First-principles data

- CoBi3 (R32, no. 155): r²SCAN+rVV10 formation energy 0.1 eV/atom
- Y2OBr3 (C2/m, no. 12): r²SCAN+rVV10 formation energy -2.6 eV/atom
- Cu4Al (Cmmm, no. 65): r²SCAN+D4+SOC formation energy 0.1 eV/atom
- Ra2MgNpO6 (Fm-3m): r2SCAN formation energy -3.2 eV/atom
- Fe2CuGe (P4/mmm, no. 123): r2SCAN formation energy 0.0 eV/atom
- Ba3Bi2 (Pnma, no. 62): r²SCAN+rVV10 formation energy -1.2 eV/atom
- SiC3O8 (C2, no. 5): r2SCAN formation energy -1.4 eV/atom
- Tc7Fe3 (P21): r2SCAN formation energy 0.1 eV/atom
- Al3InSi2O10 (Pnn2, no. 34): SevenNet-l3i5 (machine-learned potential) formation energy -2.7 eV/atom
- K2Li2NpO4 (C2/m, no. 12): r²SCAN+U formation energy -2.4 eV/atom
- Sr2FeAuP2 (P-6m2, no. 187): PET-OMat-S (machine-learned potential) (remark: not the ground state) formation energy -0.7 eV/atom
- Cs2SiH6 (P-3m1, no. 164): r2SCAN formation energy -0.3 eV/atom